Computed values

Crystal	Space group	Case	experimental value	Theory	Remark	Result
P5Se35Te60 glass	-	-	-	r²SCAN+rVV10	a learned potential made the glass	mass density 5.201 g/cc; E 19.148 GPa; ⟨CN⟩ 2.233; average bond length 2.648 Å; E_form 0.096 eV atom⁻¹
Zr2Ti2N3	#12	-	-	r2SCAN meta-GGA	-	single-crystal elastic constant C46 -12.3 GPa
Pm-3m ScAl3(100) on Fm-3m PbTe(100)	-	-	-	r²SCAN+rVV10	this method failed a lab check: work of separation	interfacial work of separation 1.12 J m-2
Sr2Pd5Ag5	Pmmm	-	-	r2SCAN meta-GGA	-	heat of formation -0.4 eV atom⁻¹
KTaMoO6	#143	-	-	r2SCAN meta-GGA	-	magnetic moment 0.0 μB/atom
Zr2Ir3Pt3	#47	-	-	r2SCAN meta-GGA	-	plasma frequency ω_p 4.93 eV; root mean square (RMS) electron velocity on the Fermi surface 5.26 ×10⁵ m/s; ρλ 11.5 ×10⁻¹⁶ Ω m²; lowest free-carrier plasma energy 4.30 eV; plasma frequency along the direction where it is highest 5.40 eV; resistivity × MFP along the best axis 9.57 ×10⁻¹⁶ Ω m²
NbV4W	#216	-	-	r2SCAN meta-GGA	-	B_0 225 GPa
CdCoPuO6	#163	-	-	r²SCAN+U	-	electric field gradient V_zz at O -7.38 ×10²¹ V/m²; EFG asymmetry parameter η at the O site 0.40; absolute value of the nuclear quadrupole coupling constant of oxygen 4.57 MHz; frequency of the uppermost O NQR line 1.33 MHz
Cs2Rb2P2O7	#12	-	-	HSE06 hybrid DFT	-	calculated band gap 6.2 eV
marokite-type trimanganese tetroxide	-	-	-	r²SCAN+U	-	electron density-of-states effective mass 4.4 m0; conduction-band effective DOS at room temperature 2.3e+20 per cm³; energy separation to the next conduction band of the same spin 0.00 eV; m_h* 5.6 m0; hole density-of-states effective mass 12 m0; 300 K effective density of valence-band states N_V 1e+21 per cm³
Sr2AgF6	#2	-	-	r2SCAN meta-GGA	-	mean atomic volume 16 Å3/atom
BaCuO2 (barium cuprate)	#63	-	-	r2SCAN meta-GGA	-	Ba 5p orbital occupancy per atom 5.9; occupied Ba 5p band centre relative to the VBM -11.85 eV; Cu 3d orbital occupancy per atom 9.3; occupied Cu 3d band centre relative to the VBM -3.07 eV; O 2p orbital occupancy per atom 5.2; occupied O 2p band centre relative to the VBM -2.84 eV
SrSbO3	#12	on the lattice of SrBiO3	-	HSE06 hybrid DFT	-	strong-absorption onset (α = 10 μm⁻¹) 2.747 eV; reflectivity at 589 nm 18.38 %; index of refraction n for 589 nm light 2.501; k at 589 nm 0.000; index of refraction n for 193 nm light 2.237; k at 193 nm 0.869
K2VS2F	P-3m1	-	-	r2SCAN meta-GGA	-	magnetic moment 0.3 μB/atom
C35H33NO4S	#1	-	-	HSE06 hybrid DFT	-	calculated band gap 3.9 eV
Cr0.25Zr0.75B2	#191	substitutionally disordered alloy	-	r2SCAN meta-GGA	-	average magnitude of the local Cr spin moment (atomic spheres) 2.42 μB
K3Cu3Nb2S8	C2/c	-	-	r²SCAN+rVV10	-	single-crystal elastic constant C46 3.1 GPa
UNb2O6	C2/m	-	-	r²SCAN+U	-	magnetic moment 0.0 μB/atom
Nb6NiRu	#139	-	-	r2SCAN meta-GGA	-	electronic density of states at the Fermi level N(E_F) 1.11 per eV per atom
HfTiIr4Zn2	P4/mmm	-	-	r2SCAN meta-GGA	-	heat of formation -0.8 eV atom⁻¹
RbBr3 (rubidium tribromide)	#2	-	-	HSE06 hybrid DFT	-	calculated direct gap E_g,dir 2.728 eV
Mg2FeRuAs2	#12	-	-	r2SCAN meta-GGA	-	Fermi-level DOS projected onto Fe 3d orbitals (per eV per Fe atom) 0.74; Fermi-level DOS projected onto Ru 4d orbitals (per eV per Ru atom) 0.98; Fermi-level DOS projected onto As 4s orbitals (per eV per As atom) 0.031; Fermi-level DOS projected onto As 4p orbitals (per eV per As atom) 0.27
Fm-3m PbTe(100) on Fd-3m Ge(100)	-	-	the interface of Ge with PbTe: valence band offset = 0.35 eV (Ge's edge is the higher, (100) face, amorphous Ge on PbTe(100), photoemission)	r²SCAN+rVV10	this method missed its lab check	valence band step from Ge to PbTe -0.89 eV; conduction band step from Ge to PbTe -0.97 eV
CaRh2Zn3	#191	-	-	r2SCAN meta-GGA	-	electric field gradient V_zz at Zn 7.67 ×10²¹ V/m²; EFG asymmetry parameter η at the Zn site 0.19; absolute value of the nuclear quadrupole coupling constant of zinc 22.6 MHz; frequency of the uppermost Zn NQR line 6.74 MHz